Simulation summary

Calculations on K3AgO2 (P4_2/mcm) with HSE06 hybrid DFT yield a computed E_g^dir of 2.95 eV.